orthorhombic LaYGa2O6 in Pmc2_1, #26 was studied in DFT-r2SCAN, where its Frohlich constant for electrons equals 1.84, its binding energy of the electron polaron equals 132 meV, its electron polaron effective mass equals 0.72 mₑ, its hole polaron coupling constant (Froehlich alpha) equals 4.33, its polaron binding energy Ep (holes) equals 324 meV and its effective mass of the hole polaron equals 8.3 mₑ. Within r2SCAN+rVV10 and r2SCAN, orthorhombic LuSBr in Pmmn, #59 is found to have a Frohlich constant for electrons of 2.10, a binding energy of the electron polaron of 63 meV, an electron polaron effective mass of 0.95 mₑ, a hole polaron coupling constant (Froehlich alpha) of 2.10, a polaron binding energy Ep (holes) of 63 meV and an effective mass of the hole polaron of 0.98 mₑ.